{"compound": "Dy2TbK3O6", "space_group": "C2/m, #12", "method": "r2SCAN shifted to the HSE06 gap", "refractive index at 589 nm normal to the ab plane": 1.78, "na(589 nm)": 1.86, "n (E ∥ b, λ = 589 nm)": 1.86}
{"compound": "C2PN3Cl4", "space_group": "Cmcm", "method": "r2SCAN+rVV10 shifted to the HSE06 gap", "na(589 nm)": 1.68, "n (E ∥ b, λ = 589 nm)": 1.92, "c-axis refractive index at 589 nm": 1.86}
{"compound": "SnPb2F8", "space_group": "C2/m, #12", "method": "r2SCAN shifted to the HSE06 gap", "n (E ∥ b, λ = 589 nm)": 1.64, "refractive index at 589 nm normal to the ab plane": 1.67, "na(589 nm)": 1.67}
{"compound": "U2PbSrO8", "space_group": "R-3m, #166", "method": "r2SCAN shifted to the HSE06 gap", "real part of the refractive index at 589 nm with the electric field perpendicular to c": 2.54, "c-axis refractive index at 589 nm": 2.49}
{"compound": "PdLiPSe4", "space_group": "I4/mcm, #140", "method": "r2SCAN shifted to the HSE06 gap", "real part of the refractive index at 589 nm with the electric field perpendicular to c": 2.76, "c-axis refractive index at 589 nm": 3.93}
{"compound": "CoSb2S2O4F12", "space_group": "P-1", "method": "r2SCAN+U+rVV10 shifted to the HSE06 gap", "index of refraction at 589 nm for light polarized 44° from the c-axis": 1.51, "real part of the refractive index at 589 nm with the electric field 43° off the b axis": 1.54, "index of refraction at 589 nm along a principal axis tilted 47° from a": 1.66}
{"compound": "C5H9Al3FN2O12P3", "space_group": "P-1, #2", "method": "r2SCAN+rVV10 shifted to the HSE06 gap", "index of refraction at 589 nm for light polarized 56° from the c-axis": 1.51, "index of refraction at 589 nm along a principal axis tilted 27° from a": 1.60, "real part of the refractive index at 589 nm with the electric field 35° off the b axis": 1.61}
{"compound": "Fe2Na2OSe2", "space_group": "I4/mmm, #139", "method": "r2SCAN shifted to the HSE06 gap", "real part of the refractive index at 589 nm with the electric field perpendicular to c": 2.41, "c-axis refractive index at 589 nm": 2.26}
{"compound": "Na2Fe(SO4)2·4H2O", "space_group": "P21/c", "method": "r2SCAN+U shifted to the HSE06 gap", "index of refraction at 589 nm along a principal axis tilted 40° from a": 1.55, "index of refraction at 589 nm for light polarized 49° from the c-axis": 1.56, "n (E ∥ b, λ = 589 nm)": 1.56, "measured": "refractive index = 1.5 (at 589 nm, middle principal value)"}
{"compound": "CuCsBrF2", "space_group": "Cmcm, #63", "method": "r2SCAN shifted to the HSE06 gap", "na(589 nm)": 2.14, "n (E ∥ b, λ = 589 nm)": 1.69, "c-axis refractive index at 589 nm": 2.11}
{"compound": "Bi4Ba8OF2", "space_group": "I4/mmm, #139", "method": "r2SCAN+rVV10 shifted to the HSE06 gap", "real part of the refractive index at 589 nm with the electric field perpendicular to c": 3.32, "c-axis refractive index at 589 nm": 3.36}
{"compound": "Na4P2Se6", "space_group": "C2/m, #12", "method": "r2SCAN+rVV10 shifted to the HSE06 gap", "refractive index at 589 nm normal to the ab plane": 2.19, "na(589 nm)": 2.37, "n (E ∥ b, λ = 589 nm)": 2.45}
{"compound": "tetragonal spinel Mn3O4", "method": "r2SCAN+U shifted to the HSE06 gap", "real part of the refractive index at 589 nm with the electric field perpendicular to c": 2.38, "c-axis refractive index at 589 nm": 2.03, "measured": "refractive index = 2.45 (hausmannite, at 671 nm, in the basal plane, natural, Batesville sample), refractive index = 2.15 (hausmannite, at 671 nm, along c)"}
{"compound": "Tl2AgVBr6", "space_group": "P-1", "method": "r2SCAN+U+rVV10 shifted to the HSE06 gap", "index of refraction at 589 nm for light polarized 61° from the c-axis": 2.32, "index of refraction at 589 nm for light polarized 31° from the c-axis": 2.35, "index of refraction at 589 nm along a principal axis tilted 39° from a": 2.39}
{"compound": "CuCs2H3", "space_group": "P63/mmc, #194", "method": "r2SCAN+rVV10 shifted to the HSE06 gap", "real part of the refractive index at 589 nm with the electric field perpendicular to c": 1.94, "c-axis refractive index at 589 nm": 1.93}
{"compound": "TiSnB2O6", "space_group": "R-3, #148", "method": "r2SCAN shifted to the HSE06 gap", "real part of the refractive index at 589 nm with the electric field perpendicular to c": 2.34, "c-axis refractive index at 589 nm": 2.31}